| compound | symmetry | method | result |
|---|---|---|---|
| SrCu2As2 | I4/mmm | r2SCAN | number of 3d electrons per copper atom in filled states 9.7; band center ε_3d − EF of occupied Cu states -3.30 eV; number of 4s electrons per arsenic atom in filled states 1.7; band center ε_4s − EF of occupied As states -11.48 eV; number of 4p electrons per arsenic atom in filled states 4.2; band center ε_4p − EF of occupied As states -3.63 eV |
| Bi(IO3)3 | P21/c | r2SCAN | number of 6s electrons per bismuth atom in filled states 1.9; centroid of the occupied Bi 6s PDOS (E_VBM = 0) -7.73 eV; number of 6p electrons per bismuth atom in filled states 1.2; centroid of the occupied Bi 6p PDOS (E_VBM = 0) -3.97 eV; number of 5p electrons per iodine atom in filled states 2.2; centroid of the occupied I 5p PDOS (E_VBM = 0) -5.06 eV |
| Pd₃AuAs₈ | R3̄ | r2SCAN | number of 4d electrons per palladium atom in filled states 9.0; band center ε_4d − EF of occupied Pd states -4.26 eV; number of 5d electrons per gold atom in filled states 9.3; band center ε_5d − EF of occupied Au states -5.86 eV; number of 4s electrons per arsenic atom in filled states 1.7; band center ε_4s − EF of occupied As states -11.22 eV |
| C₃H₁₁N₁₁O₃ | P1̄ | r2SCAN+rVV10 | number of 2p electrons per carbon atom in filled states 2.2; centroid of the occupied C 2p PDOS (E_VBM = 0) -5.81 eV; number of 1s electrons per hydrogen atom in filled states 0.5; centroid of the occupied H 1s PDOS (E_VBM = 0) -6.58 eV; number of 2p electrons per oxygen atom in filled states 4.3; centroid of the occupied O 2p PDOS (E_VBM = 0) -3.54 eV |